Simulation summary

* cesium lithium fluoride (CsLiF2) in C2/c, monoclinic: DFT (r2SCAN) rms displacement of F along the a axis at 298 K 0.147 Å, root mean square displacement (RMSD) of F along the crystallographic b axis at 298 K 0.177 Å, u_rms of F along c at 298 K 0.142 Å
* Ca2Al2O5 in Fmmm: DFT (r2SCAN) rms displacement of Ca along the a axis at 298 K 0.081 Å, root mean square displacement (RMSD) of Ca along the crystallographic b axis at 298 K 0.082 Å, u_rms of Ca along c at 298 K 0.065 Å, rms displacement of Al along the a axis at 298 K 0.062 Å, root mean square displacement (RMSD) of Al along the crystallographic b axis at 298 K 0.066 Å, u_rms of Al along c at 298 K 0.082 Å
* CaMn2O4 in Pbcm: r²SCAN+U rms displacement of O along the a axis at 298 K 0.081 Å, root mean square displacement (RMSD) of O along the crystallographic b axis at 298 K 0.076 Å, u_rms of O along c at 298 K 0.070 Å
* Ba2YInSe5 in Cmc21: r²SCAN+rVV10 rms displacement of Ba along the a axis at 298 K 0.096 Å, root mean square displacement (RMSD) of Ba along the crystallographic b axis at 298 K 0.113 Å, u_rms of Ba along c at 298 K 0.113 Å, rms displacement of Y along the a axis at 298 K 0.091 Å, root mean square displacement (RMSD) of Y along the crystallographic b axis at 298 K 0.102 Å, u_rms of Y along c at 298 K 0.101 Å
* PbLa3VO8 in Cmcm: DFT (r2SCAN) rms displacement of Pb along the a axis at 298 K 0.089 Å, root mean square displacement (RMSD) of Pb along the crystallographic b axis at 298 K 0.074 Å, u_rms of Pb along c at 298 K 0.097 Å, rms displacement of La along the a axis at 298 K 0.073 Å, root mean square displacement (RMSD) of La along the crystallographic b axis at 298 K 0.082 Å, u_rms of La along c at 298 K 0.073 Å
* Dy2O3 in P-3m1: DFT (r2SCAN) u_rms of Dy along c at 298 K 0.067 Å, 298 K rms displacement ⟨u_⊥c²⟩^(1/2) of dysprosium atoms 0.070 Å, u_rms of O along c at 298 K 0.084 Å, 298 K rms displacement ⟨u_⊥c²⟩^(1/2) of oxygen atoms 0.085 Å
* strontium gallium sulfide (SrGaS3) in P-1, triclinic: DFT (r2SCAN) rms displacement of S along the a axis at 298 K 0.130 Å, root mean square displacement (RMSD) of S along the crystallographic b axis at 298 K 0.120 Å, u_rms of S along c at 298 K 0.125 Å
* Y3Pd in Pnma: DFT (r2SCAN) rms displacement of Y along the a axis at 298 K 0.102 Å, root mean square displacement (RMSD) of Y along the crystallographic b axis at 298 K 0.109 Å, u_rms of Y along c at 298 K 0.107 Å, rms displacement of Pd along the a axis at 298 K 0.096 Å, root mean square displacement (RMSD) of Pd along the crystallographic b axis at 298 K 0.134 Å, u_rms of Pd along c at 298 K 0.121 Å
* calcium selenate (CaSeO4) in Cmce, orthorhombic: DFT (r2SCAN) rms displacement of Ca along the a axis at 298 K 0.089 Å, root mean square displacement (RMSD) of Ca along the crystallographic b axis at 298 K 0.097 Å, u_rms of Ca along c at 298 K 0.081 Å, rms displacement of Se along the a axis at 298 K 0.082 Å, root mean square displacement (RMSD) of Se along the crystallographic b axis at 298 K 0.083 Å, u_rms of Se along c at 298 K 0.069 Å
* AgAlTeSe in Cc, monoclinic: r²SCAN+rVV10 rms displacement of Ag along the a axis at 298 K 0.177 Å, root mean square displacement (RMSD) of Ag along the crystallographic b axis at 298 K 0.177 Å, u_rms of Ag along c at 298 K 0.178 Å, rms displacement of Al along the a axis at 298 K 0.122 Å, root mean square displacement (RMSD) of Al along the crystallographic b axis at 298 K 0.118 Å, u_rms of Al along c at 298 K 0.117 Å
* Ag2SnTe2S in Cmc21, orthorhombic: r²SCAN+rVV10 rms displacement of Te along the a axis at 298 K 0.138 Å, root mean square displacement (RMSD) of Te along the crystallographic b axis at 298 K 0.170 Å, u_rms of Te along c at 298 K 0.162 Å, rms displacement of S along the a axis at 298 K 0.161 Å, root mean square displacement (RMSD) of S along the crystallographic b axis at 298 K 0.132 Å, u_rms of S along c at 298 K 0.125 Å
* α-LaS2 in P21/c: DFT (r2SCAN) rms displacement of La along the a axis at 298 K 0.086 Å, root mean square displacement (RMSD) of La along the crystallographic b axis at 298 K 0.083 Å, u_rms of La along c at 298 K 0.081 Å, rms displacement of S along the a axis at 298 K 0.088 Å, root mean square displacement (RMSD) of S along the crystallographic b axis at 298 K 0.097 Å, u_rms of S along c at 298 K 0.092 Å
* ferric arsenate (FeAsO4) in Imma, orthorhombic: r²SCAN+U rms displacement of Fe along the a axis at 298 K 0.077 Å, root mean square displacement (RMSD) of Fe along the crystallographic b axis at 298 K 0.068 Å, u_rms of Fe along c at 298 K 0.075 Å, rms displacement of As along the a axis at 298 K 0.075 Å, root mean square displacement (RMSD) of As along the crystallographic b axis at 298 K 0.063 Å, u_rms of As along c at 298 K 0.067 Å
* Ba2SrO3 in Immm: DFT (r2SCAN) rms displacement of O along the a axis at 298 K 0.107 Å, root mean square displacement (RMSD) of O along the crystallographic b axis at 298 K 0.111 Å, u_rms of O along c at 298 K 0.106 Å
* layered perovskite NaLaTiO4: DFT (r2SCAN) u_rms of Na along c at 298 K 0.110 Å, 298 K rms displacement ⟨u_⊥c²⟩^(1/2) of sodium atoms 0.166 Å, u_rms of La along c at 298 K 0.070 Å, 298 K rms displacement ⟨u_⊥c²⟩^(1/2) of lanthanum atoms 0.074 Å, u_rms of Ti along c at 298 K 0.077 Å, 298 K rms displacement ⟨u_⊥c²⟩^(1/2) of titanium atoms 0.062 Å
* holmium scandium oxide (Ho3ScO6) in R-3, rhombohedral: DFT (r2SCAN) u_rms of Ho along c at 298 K 0.064 Å, 298 K rms displacement ⟨u_⊥c²⟩^(1/2) of holmium atoms 0.059 Å, u_rms of Sc along c at 298 K 0.066 Å, 298 K rms displacement ⟨u_⊥c²⟩^(1/2) of scandium atoms 0.063 Å, u_rms of O along c at 298 K 0.078 Å, 298 K rms displacement ⟨u_⊥c²⟩^(1/2) of oxygen atoms 0.072 Å
* zinc scandium molybdenum oxide (ZnScMo3O8) in Cc, monoclinic: r²SCAN+U rms displacement of Zn along the a axis at 298 K 0.078 Å, root mean square displacement (RMSD) of Zn along the crystallographic b axis at 298 K 0.077 Å, u_rms of Zn along c at 298 K 0.079 Å, rms displacement of Sc along the a axis at 298 K 0.075 Å, root mean square displacement (RMSD) of Sc along the crystallographic b axis at 298 K 0.075 Å, u_rms of Sc along c at 298 K 0.067 Å
* thallium dysprosium selenide (TlDySe2) in R-3m, rhombohedral: r²SCAN+rVV10 u_rms of Tl along c at 298 K 0.149 Å, 298 K rms displacement ⟨u_⊥c²⟩^(1/2) of thallium atoms 0.148 Å, u_rms of Dy along c at 298 K 0.103 Å, 298 K rms displacement ⟨u_⊥c²⟩^(1/2) of dysprosium atoms 0.088 Å, u_rms of Se along c at 298 K 0.099 Å, 298 K rms displacement ⟨u_⊥c²⟩^(1/2) of selenium atoms 0.096 Å
* ZrSnF6 in P2/c: r²SCAN+rVV10 rms displacement of F along the a axis at 298 K 0.115 Å, root mean square displacement (RMSD) of F along the crystallographic b axis at 298 K 0.128 Å, u_rms of F along c at 298 K 0.106 Å
* magnesium tungsten oxide (Mg4W2O9) in C2/c, monoclinic: r²SCAN+U rms displacement of O along the a axis at 298 K 0.075 Å, root mean square displacement (RMSD) of O along the crystallographic b axis at 298 K 0.071 Å, u_rms of O along c at 298 K 0.079 Å
* Li3P7 in P212121: DFT (r2SCAN) rms displacement of Li along the a axis at 298 K 0.173 Å, root mean square displacement (RMSD) of Li along the crystallographic b axis at 298 K 0.172 Å, u_rms of Li along c at 298 K 0.174 Å, rms displacement of P along the a axis at 298 K 0.125 Å, root mean square displacement (RMSD) of P along the crystallographic b axis at 298 K 0.131 Å, u_rms of P along c at 298 K 0.134 Å
* chalcopyrite BeGeN2: DFT (r2SCAN) u_rms of Be along c at 298 K 0.068 Å, 298 K rms displacement ⟨u_⊥c²⟩^(1/2) of beryllium atoms 0.066 Å, u_rms of Ge along c at 298 K 0.049 Å, 298 K rms displacement ⟨u_⊥c²⟩^(1/2) of germanium atoms 0.050 Å, u_rms of N along c at 298 K 0.057 Å, 298 K rms displacement ⟨u_⊥c²⟩^(1/2) of nitrogen atoms 0.057 Å
* Ba7Rh(BO3)6 in R-3: DFT (r2SCAN) u_rms of Ba along c at 298 K 0.098 Å, 298 K rms displacement ⟨u_⊥c²⟩^(1/2) of barium atoms 0.101 Å, u_rms of Rh along c at 298 K 0.063 Å, 298 K rms displacement ⟨u_⊥c²⟩^(1/2) of rhodium atoms 0.074 Å, u_rms of B along c at 298 K 0.085 Å, 298 K rms displacement ⟨u_⊥c²⟩^(1/2) of boron atoms 0.091 Å
* CaMnP2O7 in P-1: r²SCAN+U rms displacement of Ca along the a axis at 298 K 0.098 Å, root mean square displacement (RMSD) of Ca along the crystallographic b axis at 298 K 0.110 Å, u_rms of Ca along c at 298 K 0.086 Å, rms displacement of Mn along the a axis at 298 K 0.081 Å, root mean square displacement (RMSD) of Mn along the crystallographic b axis at 298 K 0.086 Å, u_rms of Mn along c at 298 K 0.090 Å
* perovskite thulium cobaltite: r²SCAN+U rms displacement of O along the a axis at 298 K 0.065 Å, root mean square displacement (RMSD) of O along the crystallographic b axis at 298 K 0.067 Å, u_rms of O along c at 298 K 0.066 Å
* zinc iron rhodium oxide (ZnFeRhO4) in Imma, orthorhombic: r²SCAN+U rms displacement of Rh along the a axis at 298 K 0.055 Å, root mean square displacement (RMSD) of Rh along the crystallographic b axis at 298 K 0.052 Å, u_rms of Rh along c at 298 K 0.057 Å, rms displacement of O along the a axis at 298 K 0.071 Å, root mean square displacement (RMSD) of O along the crystallographic b axis at 298 K 0.070 Å, u_rms of O along c at 298 K 0.072 Å
* cesium permanganate (CsMnO4) in Pnma, orthorhombic: DFT (r2SCAN) rms displacement of Cs along the a axis at 298 K 0.162 Å, root mean square displacement (RMSD) of Cs along the crystallographic b axis at 298 K 0.183 Å, u_rms of Cs along c at 298 K 0.165 Å, rms displacement of Mn along the a axis at 298 K 0.173 Å, root mean square displacement (RMSD) of Mn along the crystallographic b axis at 298 K 0.169 Å, u_rms of Mn along c at 298 K 0.156 Å
* osmium trioxide difluoride (OsO3F2) in P21/c, monoclinic: r²SCAN+rVV10 rms displacement of Os along the a axis at 298 K 0.109 Å, root mean square displacement (RMSD) of Os along the crystallographic b axis at 298 K 0.098 Å, u_rms of Os along c at 298 K 0.107 Å, rms displacement of O along the a axis at 298 K 0.144 Å, root mean square displacement (RMSD) of O along the crystallographic b axis at 298 K 0.128 Å, u_rms of O along c at 298 K 0.138 Å
* C2H10Li2N2O8S2 in C2/c, monoclinic: r²SCAN+rVV10 rms displacement of H along the a axis at 298 K 0.183 Å, root mean square displacement (RMSD) of H along the crystallographic b axis at 298 K 0.206 Å, u_rms of H along c at 298 K 0.178 Å, rms displacement of S along the a axis at 298 K 0.106 Å, root mean square displacement (RMSD) of S along the crystallographic b axis at 298 K 0.098 Å, u_rms of S along c at 298 K 0.094 Å
* double perovskite calcium magnesium tungstate: DFT (r2SCAN) rms displacement of Ca along the a axis at 298 K 0.083 Å, root mean square displacement (RMSD) of Ca along the crystallographic b axis at 298 K 0.081 Å, u_rms of Ca along c at 298 K 0.085 Å, rms displacement of Mg along the a axis at 298 K 0.070 Å, root mean square displacement (RMSD) of Mg along the crystallographic b axis at 298 K 0.069 Å, u_rms of Mg along c at 298 K 0.067 Å
* Sr2TeSe in R-3m, rhombohedral: r²SCAN+rVV10 u_rms of Sr along c at 298 K 0.103 Å, 298 K rms displacement ⟨u_⊥c²⟩^(1/2) of strontium atoms 0.103 Å, u_rms of Te along c at 298 K 0.099 Å, 298 K rms displacement ⟨u_⊥c²⟩^(1/2) of tellurium atoms 0.101 Å, u_rms of Se along c at 298 K 0.101 Å, 298 K rms displacement ⟨u_⊥c²⟩^(1/2) of selenium atoms 0.100 Å
* SrZnPF in P4/nmm, tetragonal: DFT (r2SCAN) u_rms of F along c at 298 K 0.104 Å, 298 K rms displacement ⟨u_⊥c²⟩^(1/2) of fluorine atoms 0.096 Å